Cs3RbK2Bi2 [P3m1] by r2SCAN+rVV10 -> heat capacity at 50 K and constant volume 156.0 J/(mol K), heat capacity at 100 K and constant volume 186.4 J/(mol K), heat capacity at 200 K and constant volume 196.0 J/(mol K), heat capacity at 298 K and constant volume 197.6 J/(mol K), heat capacity at 600 K and constant volume 199.2 J/(mol K), heat capacity at 1000 K and constant volume 199.2 J/(mol K)
In2Zn5Ba3O11 [F-43m, no. 216] by DFT-r2SCAN -> heat capacity at 50 K and constant volume 101 J/(mol K), heat capacity at 100 K and constant volume 225 J/(mol K), heat capacity at 200 K and constant volume 370 J/(mol K), heat capacity at 298 K and constant volume 437 J/(mol K), heat capacity at 600 K and constant volume 498 J/(mol K), heat capacity at 1000 K and constant volume 514 J/(mol K)
Pd2Au2Al [I4/mmm] by PBEsol+DMFT -> γ 3.610 mJ/(mol K²)
Cd8Sr3Ge4 [I4/mmm, no. 139] by DFT-r2SCAN -> energy above hull (E_hull) 0.0 meV atom⁻¹, energy of cohesion 2.35 eV per atom, total density of states (TDOS) at E_F 0.22 per eV per atom, unrenormalized Sommerfeld coefficient γ_0 7.7 mJ/(mol K²), crystallographic density D_x 6.58 g cm⁻³
Sn2Co2Sc2C [C2/m, no. 12] by DFT-r2SCAN -> energy above hull (E_hull) 105 meV atom⁻¹, energy of cohesion 4.87 eV per atom, total density of states (TDOS) at E_F 0.62 per eV per atom, unrenormalized Sommerfeld coefficient γ_0 10.22 mJ/(mol K²), crystallographic density D_x 6.51 g cm⁻³, spin-orbit-corrected formation energy per atom -0.345 eV per atom
Fe3Sb2 [R-3m, no. 166] by PET-OMat, harmonic, on a structure that the potential relaxed and DFT didn't -> ω_upper/ω_lower of the lowest phonon gap (MLIP, 1 if none) 1, E_ZP (ML potential) 25.5 meV atom⁻¹, vibrational contribution to the entropy at T = 298 K (ML potential) 189.5 J/(mol K)
TiFeP [Pnma], (001) surface, 10.1 Å film by PBEsol+DMFT -> γ 19.440 mJ/(mol K²)
Zr3ScC4 [P2/c, no. 13] by DFT-r2SCAN -> energy above hull (E_hull) 53 meV atom⁻¹, energy of cohesion 7.29 eV per atom, total density of states (TDOS) at E_F 0.29 per eV per atom, unrenormalized Sommerfeld coefficient γ_0 5.44 mJ/(mol K²), crystallographic density D_x 5.86 g cm⁻³
PtSiS [Pca21] by DFT-r2SCAN -> vib. entropy (50 K) 4.2 J/(mol K), vib. entropy (100 K) 17.1 J/(mol K), vib. entropy (200 K) 45.9 J/(mol K), vib. entropy (298 K) 69.3 J/(mol K), vib. entropy (600 K) 117.3 J/(mol K), vib. entropy (1000 K) 154.5 J/(mol K)
Pd4NbTi [Pmmm, no. 47] by DFT-r2SCAN -> energy above hull (E_hull) 26 meV atom⁻¹, energy of cohesion 5.11 eV per atom, total density of states (TDOS) at E_F 0.67 per eV per atom, unrenormalized Sommerfeld coefficient γ_0 9.54 mJ/(mol K²), crystallographic density D_x 10.21 g cm⁻³
In2AuSe [Cmc21, no. 36] by r2SCAN+rVV10 -> energy above hull (E_hull) 53 meV atom⁻¹, energy of cohesion 3.36 eV per atom, total density of states (TDOS) at E_F 0.15 per eV per atom, unrenormalized Sommerfeld coefficient γ_0 1.44 mJ/(mol K²), crystallographic density D_x 8.18 g cm⁻³, spin-orbit-corrected formation energy per atom -0.413 eV per atom
trifluorosulfonium tetrafluoroborate ((SF3)(BF4)) [R3, no. 146] by a learned potential, harmonic, on a structure that the potential relaxed and DFT didn't -> ω_upper/ω_lower of the lowest phonon gap (MLIP, 1 if none) 1.8, E_ZP (ML potential) 81.1 meV atom⁻¹, vibrational contribution to the entropy at T = 298 K (ML potential) 224.1 J/(mol K)
RuMgCa2O6 [C2/m, no. 12] by DFT-r2SCAN -> energy above hull (E_hull) 19 meV atom⁻¹, energy of cohesion 5.28 eV per atom, total density of states (TDOS) at E_F 0.42 per eV per atom, unrenormalized Sommerfeld coefficient γ_0 9.9 mJ/(mol K²), crystallographic density D_x 4.40 g cm⁻³
B2 iron rhodium (FeRh) [Pm-3m, no. 221] by DFT-r2SCAN -> heat capacity at 50 K and constant volume 10.4 J/(mol K), heat capacity at 100 K and constant volume 29.4 J/(mol K), heat capacity at 200 K and constant volume 43.0 J/(mol K), heat capacity at 298 K and constant volume 46.6 J/(mol K), heat capacity at 600 K and constant volume 49.0 J/(mol K), heat capacity at 1000 K and constant volume 49.6 J/(mol K)
ZnY2Si2 [P4/mbm, no. 127] by DFT-r2SCAN -> energy above hull (E_hull) 69 meV atom⁻¹, energy of cohesion 4.54 eV per atom, total density of states (TDOS) at E_F 0.27 per eV per atom, unrenormalized Sommerfeld coefficient γ_0 3.15 mJ/(mol K²), crystallographic density D_x 4.90 g cm⁻³
Mn2TlNaI8 [P-3, no. 147] by r2SCAN+U+rVV10 -> energy above hull (E_hull) 173 meV atom⁻¹, total density of states (TDOS) at E_F 0.44 per eV per atom, unrenormalized Sommerfeld coefficient γ_0 12.5 mJ/(mol K²), crystallographic density D_x 4.76 g cm⁻³, spin-orbit-corrected formation energy per atom -0.609 eV per atom